Simulation summary

formula	space group	functional	lowest optical phonon at the zone centre (negative if imaginary) [cm⁻¹]	mean electronic relative permittivity	long-wavelength refractive index (mean over directions)
BaSrCdB₂O₆	Cm, monoclinic	r2SCAN+D3(BJ)	94.67	3.293	1.815